Simulation summary

Formula, Symmetry, Case, Method, Remark, Result
Y2GaInN4, Cmmm, -, HSE06, doubtful: the cell's symmetry or starting geometry may have kept it from a lower structure, average nearest-neighbour interatomic distance 2.165 Å; a-axis length 6.827 Å; unit-cell edge length b 9.198 Å; lattice parameter c 3.385 Å
L10 IrMn, P4/mmm, "+3.6% shear, axes [110] and [001]", r2SCAN, -, average nearest-neighbour interatomic distance 2.602 Å; distance from manganese to the closest atom in its first coordination shell 2.602 Å; maximum first-shell Mn–neighbour separation r_max 2.762 Å
Cr3Fe, R-3m, "(0001) surface, 5.6 Å film", PBEsol, doubtful, average nearest-neighbour interatomic distance 2.325 Å; geometric slab thickness excluding atomic radii 4.628 Å; shortest interatomic distance 2.292 Å
Fe2Co4Si3Ge, Pmm2, "+2% strain along the [001] axis, no transverse cell relaxation", PBEsol, -, average nearest-neighbour interatomic distance 2.360 Å; distance from silicon to the closest atom in its first coordination shell 2.309 Å; maximum first-shell Si–neighbour separation r_max 2.564 Å
C9H5N, P-1, "under biaxial strain of +3% in the (010) plane, other dimensions fixed", r²SCAN+D3(BJ), -, average nearest-neighbour interatomic distance 1.147 Å; distance from hydrogen to the closest atom in its first coordination shell 1.076 Å; maximum first-shell H–neighbour separation r_max 1.085 Å
Sc4PdGa3, P4/mmm, "(110) face, 11.7 Å thin film", r2SCAN, -, average nearest-neighbour interatomic distance 2.839 Å; geometric slab thickness excluding atomic radii 9.744 Å; shortest interatomic distance 2.637 Å
Cd5SnS4Te2, P3m1, at the lattice parameters of Cd5ZnS4Te2, r2SCAN, -, average nearest-neighbour interatomic distance 2.573 Å; avg. NN distance at the Sn site (4 neighbors) 2.723 Å
AuCu3Hg4, P4/mmm, at the lattice parameters of AuCu3Zn4, r2SCAN, -, average nearest-neighbour interatomic distance 2.592 Å; avg. NN distance at the Hg site (12 neighbors) 2.664 Å
Pb3MoO6, C2/m, "-3% biaxial strain in the (001) plane, other dimensions held", HSE06, -, average nearest-neighbour interatomic distance 2.049 Å; distance from oxygen to the closest atom in its first coordination shell 1.852 Å; maximum first-shell O–neighbour separation r_max 1.933 Å
Ba2SF2, P-3m1, on the lattice of Sr2SF2, r2SCAN, -, average nearest-neighbour interatomic distance 2.623 Å; avg. NN distance at the Ba site (4 neighbors) 2.543 Å
Pt4CuGa, C2/m, "(100) face, 11.0 Å thin film", r2SCAN, -, average nearest-neighbour interatomic distance 2.594 Å; geometric slab thickness excluding atomic radii 8.896 Å; shortest interatomic distance 2.564 Å
La2Ag3Al, Fmmm, +4.5% shear strain between [001] and [010], r2SCAN, -, average nearest-neighbour interatomic distance 2.866 Å; distance from silver to the closest atom in its first coordination shell 2.631 Å; maximum first-shell Ag–neighbour separation r_max 2.890 Å
Sc2HfIn, P4/mmm, "(110) face, 9.2 Å thin film", r2SCAN, -, average nearest-neighbour interatomic distance 3.015 Å; geometric slab thickness excluding atomic radii 7.173 Å; shortest interatomic distance 2.938 Å
CsRbNa2Ti2O6, Amm2, "+3.6% strain along the [100] axis, no transverse cell relaxation", r2SCAN, -, average nearest-neighbour interatomic distance 2.139 Å; distance from cesium to the closest atom in its first coordination shell 2.969 Å; maximum first-shell Cs–neighbour separation r_max 3.765 Å
YScIn2N4, R3m, "under biaxial strain of +3% in the (0001) plane, other dimensions fixed", r2SCAN, -, average nearest-neighbour interatomic distance 2.370 Å; distance from scandium to the closest atom in its first coordination shell 2.317 Å; maximum first-shell Sc–neighbour separation r_max 2.379 Å
Cu2VTeS3, Cm, "under biaxial strain of +1.5% in the (001) plane, other dimensions fixed", r²SCAN+D3(BJ), -, average nearest-neighbour interatomic distance 2.247 Å; distance from tellurium to the closest atom in its first coordination shell 2.545 Å; maximum first-shell Te–neighbour separation r_max 2.562 Å
monoclinic Ba2BiTaO6, -, "+1.5% strain along the [001] axis, no transverse cell relaxation", HSE06, -, average nearest-neighbour interatomic distance 2.178 Å; distance from tantalum to the closest atom in its first coordination shell 1.995 Å; maximum first-shell Ta–neighbour separation r_max 2.002 Å
LaYSbC2, I4mm, on the lattice of LaYSbO2, r2SCAN, -, average nearest-neighbour interatomic distance 2.594 Å; avg. NN distance at the C site (4 neighbors) 2.422 Å
CaMgF4, -, "(001) thin film, roughly 8 angstroms thick, using the ordered phase's crystallographic axes, outermost fluorine atoms replaced by bromine", PBEsol, -, average nearest-neighbour interatomic distance 2.076 Å; thickness d from the bottommost to the topmost atom 8.972 Å; nearest-neighbor distance between a substituted site and the rest of the film 2.554 Å
MgCdZnTe3, -, "(010) film, about 9 Å thick (on the ordered crystal's own axes), with Se for the outermost Te", PBEsol, -, average nearest-neighbour interatomic distance 2.530 Å; thickness d from the bottommost to the topmost atom 6.629 Å; nearest-neighbor distance between a substituted site and the rest of the film 2.407 Å
Nb5Pt4Cu, P4/mmm, "(110) surface, 3.9 Å film", r2SCAN, -, average nearest-neighbour interatomic distance 2.651 Å; geometric slab thickness excluding atomic radii 1.871 Å; shortest interatomic distance 2.416 Å
dinickel silicide (Ni2Si), Fm-3m, at the lattice parameters of Ir2Si, r2SCAN, -, average nearest-neighbour interatomic distance 2.429 Å; avg. NN distance at the Ni site (4 neighbors) 2.429 Å
ErSeF, P4/nmm, on the lattice of ErSF, PBEsol, -, average nearest-neighbour interatomic distance 2.510 Å; avg. NN distance at the Se site (13 neighbors) 3.023 Å
CdSc2SiO6, R3, at the lattice parameters of CdIn2SiO6, r2SCAN, -, average nearest-neighbour interatomic distance 1.920 Å
AgCu8, P-31m, "+1% strain along the [1-100] axis, no transverse cell relaxation", r2SCAN, -, average nearest-neighbour interatomic distance 2.520 Å; distance from silver to the closest atom in its first coordination shell 2.595 Å; maximum first-shell Ag–neighbour separation r_max 2.631 Å
K2NaLiSe2, P-4m2, at the lattice parameters of K2NaLiS2, PBEsol, -, average nearest-neighbour interatomic distance 2.840 Å; avg. NN distance at the Se site (4 neighbors) 2.692 Å
Zr4GaSiC2, P-6m2, "under biaxial strain of +2.4% in the (10-10) plane, other dimensions fixed", r2SCAN, -, average nearest-neighbour interatomic distance 2.476 Å; distance from zirconium to the closest atom in its first coordination shell 2.301 Å; maximum first-shell Zr–neighbour separation r_max 2.351 Å
dichromium carbide (Cr2C), Fddd, "under biaxial strain of -4.5% in the (001) plane, other dimensions fixed", r2SCAN, -, average nearest-neighbour interatomic distance 2.046 Å; distance from carbon to the closest atom in its first coordination shell 2.011 Å; maximum first-shell C–neighbour separation r_max 2.114 Å
montroydite (HgO), Pnma, "+2% biaxial strain in the (001) plane, other dimensions held", HSE06+D3, -, average nearest-neighbour interatomic distance 2.028 Å; distance from mercury to the closest atom in its first coordination shell 2.028 Å; maximum first-shell Hg–neighbour separation r_max 2.030 Å
iron diantimonide (FeSb2), Pnnm, "(010) face, 9.7 Å thin film", PBEsol, -, average nearest-neighbour interatomic distance 2.523 Å; geometric slab thickness excluding atomic radii 8.488 Å; shortest interatomic distance 2.508 Å
C8O4Se2, Pca21, at the lattice parameters of C8O4S2, r²SCAN+D3(BJ), -, average nearest-neighbour interatomic distance 1.345 Å; avg. NN distance at the Se site (2 neighbors) 1.863 Å
LaSc2NC2, P-3m1, at the lattice parameters of LaSc2NO2, r2SCAN, -, average nearest-neighbour interatomic distance 2.303 Å; avg. NN distance at the C site (3 neighbors) 2.291 Å